MoWSnS6 [Cm, #8], -1% uniaxial deformation along [010]
functional: r2SCAN+D3(BJ)
cell length a: 15.82 angstrom
lattice constant b: 3.259 angstrom
unit-cell edge length c: 7.215 angstrom
density: 5.583 g/cc
average nearest-neighbor distance: 2.431 angstrom
minimum first-shell distance around S: 2.357 angstrom

Mg4BaSi2 [P4_2/mnm, #136]
functional: r2SCAN
V/N: 23.8 Å^3/atom

AuSrBa2 [Cmcm, #63]
functional: r2SCAN
g(EF): 0.94 per eV per atom

Ag3SbO4 [P-43n], +2% uniaxial strain along [110]
functional: PET-OMat-S (machine-learned potential)
V/N: 16.1 Å^3/atom

Sn2NpLiCl8 [P-1, #2]
functional: r2SCAN+rVV10
hole effective mass at 16° from [110]: 8.4 m_0
hole effective mass at 15° from [1−10]: 17 m_0

SnHoRbBr6 [P312, #149]
functional: r2SCAN+rVV10
V/N: 37.9 Å^3/atom

AgCu3 [Pmm2, #25]
functional: HSE06
remark: doubtful
average vF: 11.47 10⁵ m/s

Pd6MoNb [Pmm2, #25]
functional: r2SCAN
incompressibility: 221 GPa

fcc Co(100)/ScS(100) interface
functional: r2SCAN+rVV10
work of separation (WoS): 1.95 J/m2
shortest film–substrate distance: 2.21 angstrom
CPD: 1.73 eV

β-InSe, point defect P_Se, growth conditions most conducive to defect formation
functional: r2SCAN+rVV10 with HSE06 band edges
formation energy (charge +1, Fermi level at VBM): 2.02 eV
formation energy (charge 0, Fermi level at VBM): 1.34 eV
formation energy (charge -1, Fermi level at VBM): 1.57 eV

WFr2F7 [C2/c, #15]
functional: r2SCAN+U shifted to the HSE06 gap
calculated absorption threshold measured from the band-gap energy: 3.44 eV
optical absorption edge at 10 μm⁻¹ (direct transitions only): 6.23 eV
absorption coefficient at 589 nm from direct transitions: 0.00 per μm
ideal solar cell efficiency η (thickness L = 0.5 μm, direct absorption): 0.6 %

amorphous Zr0.39Hf0.37La0.24O1.166N0.476
functional: r2SCAN with HSE06's shift
remark: a learned potential made the glass
calculated Tauc band gap: 3.482 eV
RI at 633 nm: 2.357